Computed values

Compound & Symmetry & Case & Theory & Remark & λ_e-ph & Conduction-electron mean free path at 300 K [nm] \\
\hline
HfNbMo₂ & Fm-3m, no. 225 & - & PBEsol & - & 0.644 & 5.564 \\
Sc₄OSe₃ & Cmmm, no. 65 & - & PBEsol & doubtful & 0.334 & 3.763 \\
TaWRu & Amm2 & - & r2SCAN & - & 0.845 & 2.955 \\
W2Ti & Cmmm & - & r2SCAN & - & 0.668 & 4.385 \\
IrCuAl2 & Fm-3m & - & r2SCAN & - & 0.596 & 9.731 \\
RuPdAlGa & Pmmm, no. 47 & at the lattice parameters of RuPdZnGa & r2SCAN & - & 0.194 & 30.65 \\